Computed values

## Hf2MgZr3 (P4/mmm)
r2SCAN results
density of states at the Fermi level: 1.05 per eV per atom

## AlCeH2Ir (P63/mmc)
r2SCAN results
density of states at the Fermi level: 0.42 per eV per atom

## AgInZn6 (Pmm2)
r2SCAN results
density of states at the Fermi level: 0.25 per eV per atom

## EuNiH3 (Pm-3m)
r2SCAN results
density of states at the Fermi level: 0.43 per eV per atom

## CoFeZr2 (P4/mmm)
r2SCAN results
density of states at the Fermi level: 0.52 per eV per atom

## LaMnGa4 (Pmma)
r2SCAN results
density of states at the Fermi level: 0.34 per eV per atom

## B2Nb2Ru (Immm)
r2SCAN results
density of states at the Fermi level: 0.49 per eV per atom

## Au3Bi2Sb (Cmcm)
r2SCAN+rVV10 results
density of states at the Fermi level: 0.43 per eV per atom

## AgCa2Sn4Zn3 (P-4m2)
r2SCAN results
density of states at the Fermi level: 0.25 per eV per atom

## CeI4Pu (Imma)
r2SCAN+U results
density of states at the Fermi level: 0.53 per eV per atom

## AsBa2Te5 (Cm)
r2SCAN+rVV10 results
density of states at the Fermi level: 0.28 per eV per atom

## CoMoPt6 (C2/m)
r2SCAN results
density of states at the Fermi level: 0.69 per eV per atom

## AlAu4BaMg2 (R-3m)
r2SCAN results
density of states at the Fermi level: 0.39 per eV per atom

## Mg2RhIrO6 (R3)
r2SCAN results
density of states at the Fermi level: 0.29 per eV per atom

## CoPt2Zr6 (Amm2)
r2SCAN results
density of states at the Fermi level: 0.87 per eV per atom

## AgCa2Rh (P4/mmm)
r2SCAN results
density of states at the Fermi level: 0.26 per eV per atom

## In4La5Sr (P4/mmm)
r2SCAN results
density of states at the Fermi level: 0.48 per eV per atom

## antiperovskite Lu3AlC (Pm-3m)
r2SCAN results
density of states at the Fermi level: 0.088 per eV per atom

## Tl3Mn2ScSe6 (C2/m)
r2SCAN results
density of states at the Fermi level: 0.38 per eV per atom

## Ge4Ir3RuY2 (P-4m2)
r2SCAN results
density of states at the Fermi level: 0.44 per eV per atom

## RbZn13 (Fm-3c)
r2SCAN results
density of states at the Fermi level: 0.14 per eV per atom

## AuGa2SnSr (Imm2)
r2SCAN results
density of states at the Fermi level: 0.30 per eV per atom

## FeCoIr (I4mm)
r2SCAN results
density of states at the Fermi level: 0.52 per eV per atom

## Mg2RhHg2 (I4/mmm)
r2SCAN results
density of states at the Fermi level: 0.33 per eV per atom

## ZrCu4Ge2 (P42/mnm)
r2SCAN results
density of states at the Fermi level: 0.35 per eV per atom

## B2Co5Nb3 (P4/mbm)
r2SCAN results
density of states at the Fermi level: 0.57 per eV per atom

## AsCHfTa (P-6m2)
r2SCAN results
density of states at the Fermi level: 0.15 per eV per atom

## BiCY2 (P63/mmc)
r2SCAN results
density of states at the Fermi level: 0.27 per eV per atom

## BiInSr4 (Pmmn)
r2SCAN results
density of states at the Fermi level: 0.11 per eV per atom

## Co2RuGa3 (P4/mmm)
r2SCAN results
density of states at the Fermi level: 0.30 per eV per atom

## MnSn4Zn (I4/mcm)
r2SCAN results
density of states at the Fermi level: 0.48 per eV per atom

## Ag2Cu9Y (R-3m)
r2SCAN results
density of states at the Fermi level: 0.40 per eV per atom